DFT results

CrCu3 in No. 139 by GGA-PBEsol (remark: not the ground state) → magnetic moment 3.82 μB/formula unit
NiGaO3 in No. 194 by rev-vdW-DF2 (remark: another spin order may be lower) → magnetic moment 1.00 μB/formula unit
CsLaZnTe3 in Cmcm by r²SCAN → magnetic moment 0.00 μB/formula unit
tapiolite FeTa2O6 by r²SCAN (remark: other calculations of this phase find no net moment) → magnetic moment 4.00 μB/formula unit
NaAg2TaS4 in No. 121 by r²SCAN+rVV10 → magnetic moment 0.00 μB/formula unit
RuP8 in No. 12 by r²SCANh → magnetic moment 0.00 μB/formula unit
MoReTe4 in No. 187 by DFT-LDA → magnetic moment 0.04 μB/formula unit
GaCrTaO6 in No. 102 by r²SCAN+U → magnetic moment 2.00 μB/formula unit
LiB24N24 in P2/m by r²SCAN+D4 → magnetic moment 0.00 μB/formula unit
YPaPt2 in No. 51 by r²SCAN → magnetic moment 0.00 μB/formula unit
Fe3CoPdNi in P3m1 by DFT-LDA (remark: another spin order may be lower) → magnetic moment 10.07 μB/formula unit
Cu2MoO4(SeO3) in No. 14 by r²SCAN+U+rVV10 → magnetic moment 0.00 μB/formula unit
FeCo2Ni in No. 123 by LAK → magnetic moment 7.30 μB/formula unit
Sr2BiI in R-3m by r²SCAN+rVV10 → magnetic moment 0.00 μB/formula unit
CsCrCl3 in No. 60 by r²SCAN+rVV10 → magnetic moment 0.00 μB/formula unit
SnP2Se6 in No. 146 by r²SCAN+rVV10 → magnetic moment 0.00 μB/formula unit